Simulation summary

Ba₅Mo₂N₇ (P1̄) | DFT-r2SCAN | average volume per atom 20 A^3/atom
ZrTiTa₁₂W₂ (Fm3̄), [110] axis strained uniaxially by +1% | EAM (force field) | average volume per atom 19 A^3/atom
La₂MgPd₃Zn₄ (P4̄m2) | DFT-r2SCAN | average volume per atom 20 A^3/atom
LaCo2Zn (R3m) | DFT-r2SCAN | average volume per atom 19 A^3/atom
LiBSe₂ (I4̄2d), P = 3 GPa | SevenNet-0+D3(BJ) (machine-learned potential) | average volume per atom 16 A^3/atom
BaTaAg (P4̄m2) | DFT-r2SCAN | average volume per atom 30 A^3/atom
Na₂ThBr₃Cl₃ (P31m) | PET-OMat-S+D3(BJ) (machine-learned potential) | average volume per atom 30 A^3/atom
PbCe₂Cl₂ (P3̄m1) | r2SCAN+rVV10 | average volume per atom 30 A^3/atom